- Al0.67Hf0.17La0.16O1.585 glass: r2SCAN+rVV10 (remark: a learned potential made the glass; this method failed its lab check; its conductivities tend to be low) Allen-Feldman thermal conductivity at 300 K 0.926 W m-1 K-1, thermal diffusivity at 300 K 0.397 mm²/s
- Au1 Ir1 Pt1 Zn3 Zr3 (P-6): r²SCAN EFG tensor eigenvalue Vzz for Zr 5.28 ×10²¹ V/m², ηQ(Zr) 0.33, magnitude of the Zr quadrupole coupling constant 22.5 MHz, frequency of the uppermost Zr NQR line 6.61 MHz, EFG tensor eigenvalue Vzz for Zn 2.93 ×10²¹ V/m², ηQ(Zn) 0.84
- TbAuIn (P-62m): r²SCAN reflectivity for light of wavelength 450 nm 49 %, reflectivity for light of wavelength 550 nm 57 %, reflectivity for light of wavelength 633 nm 55 %, reflectivity for light of wavelength 650 nm 55 %
- VW2Mo (P4/mmm): r²SCAN EFG tensor eigenvalue Vzz for V -0.23 ×10²¹ V/m², ηQ(V) 0.00, magnitude of the V quadrupole coupling constant 0.285 MHz, frequency of the uppermost V NQR line 0.061 MHz, EFG tensor eigenvalue Vzz for W -2.00 ×10²¹ V/m², ηQ(W) 0.66
- Fe1 Ni2 O6 Ta1 (R3), at 600 K: r2SCAN+U cubic anharmonicity of the forces at classical thermal amplitudes as a percentage of the harmonic term 22, percent of heat-carrying phonon scattering due to four-phonon processes 8, coherences' conductivity κC as a percentage of total lattice thermal conductivity 13
- C1 Ta1 W2 (Cmmm): GGA-PBEsol near-Fermi-level density of states (DOS, window half-width ≈ 0.2 eV) 0.632 states/eV per atom, average electron speed at the Fermi level 3.531 10⁵ m/s
- In1 S1 (Pnnm): r²SCAN heat of formation -0.7 eV atom⁻¹; vs lab value: formation enthalpy -138.1 kJ/mol (298.15 K)
- Be1 C1 N2 (Amm2): HSE06 with spin-orbit coupling where it matters, at 300 K density of states effective mass of holes calculated with the HSE06 hybrid functional 3.66 m₀